Computed values

At the hybrid DFT (HSE06) level, Li2EuHfF8 in I-4 shows a calculated least direct gap of 3.21 eV and a calculated band gap with spin-orbit coupling of 2.93 eV.
At the hybrid DFT (HSE06) level, SnICl in Pmn21 shows a calculated least direct gap of 2.93 eV and a calculated band gap with spin-orbit coupling of 2.60 eV.
At the hybrid DFT (HSE06) level, Al3Si2As3 in Pmn21 shows a calculated least direct gap of 1.71 eV.
At the DFT (r2SCAN) level, alpha-lead(II) orthovanadate in No. 5 shows a calculated least direct gap of 3.17 eV and a calculated band gap with spin-orbit coupling of 3.02 eV.
At the DFT (r2SCAN) level, Li₂PtI₆O₁₈ in No. 143 shows a calculated least direct gap of 2.45 eV and a calculated band gap with spin-orbit coupling of 2.36 eV.
According to hybrid DFT (HSE06), IrLa₂O₆ in No. 14 has a calculated least direct gap of 2.03 eV.
According to hybrid DFT (HSE06), barium fluosilicate (BaSiF₆) in No. 166 has a calculated least direct gap of 10.07 eV and a calculated band gap with spin-orbit coupling of 9.84 eV.
According to hybrid DFT (HSE06), Fe₂BaOS₂ in No. 59 has a calculated least direct gap of 2.49 eV.
At the hybrid DFT (HSE06) level, IrCoKSe₃ in No. 11 shows a calculated least direct gap of 2.00 eV and a calculated band gap with spin-orbit coupling of 1.87 eV.
According to hybrid DFT (HSE06), BeSiS₃ in No. 21 has a calculated least direct gap of 3.33 eV.
At the hybrid DFT (HSE06) level, MnK₂Br₂Cl₂ in No. 71 shows a calculated least direct gap of 4.95 eV.
At the hybrid DFT (HSE06) level, C₂₄H₃₅I₂NO₅ in No. 1 shows a calculated least direct gap of 4.44 eV, a calculated band gap with spin-orbit coupling of 4.19 eV and a calculated least direct gap with spin-orbit coupling of 4.19 eV.
At the G0W0 from r2SCAN level, α-dirhodium trioxide (structure from r2SCAN relaxation) shows a calculated least direct gap of 1.80 eV. In experiments on Rh2O3 (III, Pbca), the band gap is 1.2 eV.
At the GW (G0W0 from r2SCAN) level, magnesium monosulfide (MgS) in No. 160 shows a calculated least direct gap of 5.57 eV, a quasiparticle weight at valence top of 0.79 and a quasiparticle weight at conduction bottom of 0.83.
At the hybrid DFT (HSE06) level, Hg₂P₂Se₆ in No. 15 shows a calculated least direct gap of 1.92 eV, a calculated band gap with spin-orbit coupling of 1.85 eV and a calculated least direct gap with spin-orbit coupling of 1.86 eV.
At the hybrid DFT (HSE06) level, SbAsSe₃ in No. 14 shows a calculated least direct gap of 1.91 eV.
According to hybrid DFT (HSE06), tetragonal scheelite lutetium orthoniobate has a calculated least direct gap of 5.45 eV and a calculated band gap with spin-orbit coupling of 5.32 eV.
According to DFT (r2SCAN), ScSi₃N₅ in No. 62 has a calculated least direct gap of 3.56 eV.
At the hybrid DFT (HSE06) level, ruthenium tetraphosphide (RuP₄) in No. 15 shows a calculated least direct gap of 1.70 eV and a calculated band gap with spin-orbit coupling of 1.45 eV. When RuP4 (r, CdP4 type, P21/c) is measured, the band gap is 0.38 eV (powder, 300 to 500 K, thermal gap, twice the resistivity activation energy, resistivity vs temperature).
At the hybrid DFT (HSE06) level, UBa₂Rb₃O₆ in No. 12 shows a calculated least direct gap of 3.25 eV.
At the r2SCAN+rVV10 level, PbSbSe₂F in No. 129 shows a calculated least direct gap of 0.26 eV and a calculated band gap with spin-orbit coupling of 0.10 eV.
At the hybrid DFT (HSE06) level, HgSb₄Se₇ in No. 164 shows a calculated least direct gap of 0.33 eV, a calculated band gap with spin-orbit coupling of 0.24 eV and a calculated least direct gap with spin-orbit coupling of 0.24 eV.
According to DFT (r2SCAN), 8H-zinc monosulfide has a calculated least direct gap of 2.72 eV. As measured, it has a band gap of 3.83 eV (8H).
At the hybrid DFT (HSE06) level, PbNi₃P₄O₁₄ in No. 14 shows a calculated least direct gap of 5.47 eV and a calculated band gap with spin-orbit coupling of 5.37 eV.
At the hybrid DFT (HSE06) level, BiBa₂SbO₆ in No. 225 shows a calculated least direct gap of 4.02 eV, a calculated band gap with spin-orbit coupling of 2.44 eV and a calculated least direct gap with spin-orbit coupling of 3.74 eV.
At the hybrid DFT (HSE06) level, IrPtLi₄O₆ in No. 5 shows a calculated least direct gap of 1.78 eV.
At the hybrid DFT (HSE06) level, NiICl in No. 12 shows a calculated least direct gap of 2.44 eV and a calculated band gap with spin-orbit coupling of 2.29 eV.
At the GW (G0W0 from HSE06) level, HgCdSe2 in Pmn21 shows a calculated least direct gap of 0.84 eV, a quasiparticle weight at valence top of 0.73, a quasiparticle weight at conduction bottom of 0.76, a calculated band gap with spin-orbit coupling of 0.76 eV and a calculated least direct gap with spin-orbit coupling of 0.76 eV.
At the hybrid DFT (HSE06) level, Gd₂SrO₄ in No. 62 shows a calculated least direct gap of 5.07 eV.
According to hybrid DFT (HSE06), TiZnSb₂O₆ in No. 6 has a calculated least direct gap of 4.15 eV, a calculated band gap with spin-orbit coupling of 3.90 eV and a calculated least direct gap with spin-orbit coupling of 4.09 eV.
According to hybrid DFT (HSE06), manganese iodate (Mn(IO₃)₂) in No. 4 has a calculated least direct gap of 3.45 eV and a calculated band gap with spin-orbit coupling of 3.36 eV.
According to hybrid DFT (HSE06), caesium dinitramide (CsN₃O₄) in No. 29 has a calculated least direct gap of 4.60 eV and a calculated band gap with spin-orbit coupling of 4.60 eV.